Simulation summary

Sc₃MgO (Cm, monoclinic) / r2SCAN meta-GGA / imaginary part of the interband dielectric function at 3 eV: 8.0 / imaginary part of the interband dielectric function at 5 eV: 6.0
Ba₂Rh₄SnSb₃ (P-4m2, tetragonal) / r2SCAN meta-GGA / DOS(E_F): 0.60 per eV per atom
ordered Cd₀.₅Zn₀.₅Te₀.₅Se₀.₅ (R3m, rhombohedral) / HSE06 + SOC / relaxation-time-normalized electrical conductivity of the undoped crystal parallel to the a axis at 900 K: 0.00065 ×10¹⁸ per Ω m s / intrinsic σ/τ along c at 900 K: 0.00060 ×10¹⁸ per Ω m s
NdAgAs₂ (Pnma, orthorhombic) / r2SCAN meta-GGA / bulk resistivity times mean free path along the axis where the product is largest: 579 ×10⁻¹⁶ Ω m²
MAX-phase Ti₂GeC / r2SCAN meta-GGA / mass density: 5.63 g/cm3 / energy above the lowest-energy combination of other phases: -3 meV atom⁻¹ / cohesive energy: 6.10 eV per atom / DOS(E_F): 0.39 per eV per atom [experimental value: density 5.68 g/cm³ (theoretical density from lattice parameters)]
aluminum diboride (P6/mmm, hexagonal) / r2SCAN meta-GGA / heat of formation: -0.05 eV per atom [experimental value: formation enthalpy -67 kJ/mol (hexagonal)]
ordered Sn₀.₅Ge₀.₅ (P2₁, monoclinic) / HSE06 hybrid DFT / calculated band gap E_g: 0.46 eV
ThAl₂(110) (Fd-3m, cubic) / r2SCAN meta-GGA / surface formation energy: 1.33 J/m^2